With r²SCAN, we obtain for TiAl$_{2}$Si in I$\bar{4}$m2, no. 119 a volume of the conventional unit cell (Z = 2) of 117.0 Å³.
With LDA, we obtain for body-centered cubic Na a volume of the conventional unit cell of 66.08 Å³ and a number of atoms in the cell of 2.
With SevenNet-0 (machine-learned potential), we obtain for GeHfO$_{3}$ in Pm$\bar{3}$m, no. 221 a unit-cell volume (5 atoms) of 68.33 Å³.
With SevenNet-l3i5 (machine-learned potential), we obtain for Mo2Co5Ru in Amm2 a conventional cell volume (16 atoms) of 195.1 Å³.
With MACE-MPA-0 (machine-learned potential), we obtain for RbGaHf$_{2}$O$_{6}$ in P4/mmm, no. 123 a cell volume V (Z = 1) of 148.4 Å³.
With r²SCAN, we obtain for NaCuZnTe2 in P3m1 a unit cell volume (5 atoms) of 128.5 Å³.
Calculations on Cu$_{7}$Co$_{6}$ScO$_{14}$ in R$\bar{3}$, no. 148 with r2SCAN+U yield a unit cell volume (hexagonal axes, Z = 3) of 856.8 Å³.
With r2SCAN+rVV10, we obtain for PbBiO$_{2}$Br in I4mm, no. 107 a conventional cell volume of 201.9 Å³ and a number of atoms in the cell of 10.
Calculations on MnCo$_{3}$ in R$\bar{3}$m, no. 166 with MEAM (force field) yield a cell volume (hexagonal axes) of 401.8 Å³, a number of formula units Z of 9 and a volume per atom of 11.16 Å³.
With r2SCAN+SOC, we obtain for InGa$_{2}$AlN$_{2}$As$_{2}$ in Pm, no. 6 a unit cell volume of 138.5 Å³ and a number of atoms in the cell of 8.
Calculations on TaIr$_{3}$ in P6$_{3}$/mmc, no. 194 with mBEEF yield a unit-cell volume (8 atoms) of 114.0 Å³ and a volume per atom of 14.25 Å³.
Calculations on VMnFeZn in F$\bar{4}$3m, no. 216 with GGA-PBEsol (remark: doubtful) yield a unit cell volume (Z = 4) of 185.2 Å³.